Simulation summary

| Crystal | Space group | Theory | Remark | Result |
|---|---|---|---|---|
| GaBP₂ | P3m1 | DFT (PBEsol) | - | unit cell volume 62.24 Å³; number of atoms in the cell 4 |
| MgFeMnV | P4₂/mmc | DFT (PBEsol) | doubtful | conventional cell volume (8 atoms) 100.6 Å³ |
| RuRh4Ga5 | C2/m | r2SCAN meta-GGA | - | unit cell volume 269.6 Å³; number of atoms in the cell 20; volume per atom 13.48 Å³ |
| B1 AlSb | - | PET-OMAD-S (machine-learned potential) | - | cell volume V (Z = 4) 184.2 Å³ |
| AlGa₄P₄As | Imm2 | DFT (PBEsol) | - | cell volume 413.2 Å³; number of formula units Z 2 |
| MoW₃Nb | Fmm2 | PET-OMat-S (machine-learned potential) | - | unit cell volume (Z = 4) 329.1 Å³ |
| Ru₂MnTa₃ | P4/mmm | MACE-MPA-0 (machine-learned potential) | - | cell volume (Z = 1) 91.95 Å³ |
| Ni₂CoMn | F4̄3m | PET-OMat-S (machine-learned potential) | - | conventional cell volume (Z = 4) 182.6 Å³; volume per atom 11.41 Å³ |
| Zn₂HgO₃ | R3 | vdW-DF-C09 | - | unit-cell volume (hexagonal axes, 36 atoms) 484.8 Å³ |
| AlGa₂NP₂ | Imm2 | DFT (PBEsol) | - | unit-cell volume (12 atoms) 199.1 Å³ |
| D022 Al₃Ta | - | DFT (PBEsol) | - | cell volume V (8 atoms) 124.6 Å³ |
| ordered LiBiSe₀.₅S₀.₅ | Pm | SOGGA | - | unit cell volume 145.2 Å³; number of atoms in the cell 6 |
| SnPbSeTe | P4/mmm | WC | - | cell volume (4 atoms) 122.2 Å³ |
| InP | P4₂/mnm | r2SCAN meta-GGA | - | volume of the unit cell (8 atoms) 217.2 Å³ |
| MoSrSe₄ | I4₁/amd | r2SCAN meta-GGA | - | volume of the unit cell (Z = 4) 797.9 Å³ |
| AlPdLa | C2/m | HSE06 hybrid DFT | - | unit-cell volume (12 atoms) 278.8 Å³; volume per atom 23.23 Å³ |
| ordered GaP₀.₈As₀.₂ | Cm | r2SCAN meta-GGA | - | volume of the conventional unit cell 414.4 Å³; number of atoms in the cell 20 |
| CsB₂F₈ | C2/m | r2SCAN meta-GGA | - | unit-cell volume (Z = 2) 361.7 Å³; volume per atom 16.44 Å³ |
| Ge₃S₂Te | I4/mmm | MACE-MPA-0 (machine-learned potential) | - | cell volume V 273.3 Å³; number of formula units Z 2 |
| TaBiPbBaO₆ | Cm | SevenNet-0 (machine-learned potential) | - | unit-cell volume 330.6 Å³; number of formula units Z 2 |
| Er₄Si₂O₇S₃ | I4₁/amd | r2SCAN meta-GGA | - | volume of the unit cell (Z = 8) 1802 Å³ |
| CoFe2 | Fmmm | AM05 | - | conventional cell volume (Z = 4) 131.4 Å³ |
| Ru2IrO6 | Pnnm | r2SCAN meta-GGA | - | unit cell volume (18 atoms) 189.2 Å³ |
| MnCoNaRbSe₃ | P2₁/c | r2SCAN meta-GGA | - | cell volume V (28 atoms) 731.6 Å³ |